First-principles data

Compound	Symmetry	Theory	Result
RuReO4	P21	PBEsol	volume of the unit cell 126.1 Å³; number of formula units Z 2
Rb₂CeCu₃Te₅	C2/m	r2SCAN+rVV10	volume of the unit cell (44 atoms) 1314 Å³
V$_6$ReGe	Pm$\bar{3}$, cubic	r2SCAN	volume of the unit cell (Z = 1) 107.8 Å³; volume per atom 13.48 Å³
Hg$_8$Se$_3$STe$_4$	C2, monoclinic	r2SCAN	volume of the unit cell 1025 Å³; number of atoms in the cell 32
MnInSn	P4/nmm	PBE	volume of the unit cell 130.9 Å³; number of atoms in the cell 6
FrKTiCl$_6$	F$\bar{4}$3m, cubic	PBEsol	volume of the unit cell 1024 Å³; number of formula units Z 4; volume per atom 28.44 Å³
CaMg$_2$Bi$_2$	P$\bar{3}$m1, trigonal	PBEsol	volume of the unit cell 147.4 Å³; number of atoms in the cell 5
HfZr$_3$P$_4$	Pm$\bar{3}$m, cubic	r2SCAN-L	volume of the unit cell 146.7 Å³; number of atoms in the cell 8
GdLuO$_3$	Pnma, orthorhombic	SevenNet-l3i5 (machine-learned potential)	volume of the unit cell (20 atoms) 278.0 Å³
Pt$_6$Al$_5$In$_3$Si	R3, rhombohedral	PBEsol	volume of the unit cell (hexagonal axes, Z = 3) 767.1 Å³
WRh$_2$Zn	P4/mmm, tetragonal	r2SCAN	volume of the unit cell 55.96 Å³; number of formula units Z 1
LaVC$_2$	Pnma, orthorhombic	r2SCAN	volume of the unit cell (16 atoms) 224.2 Å³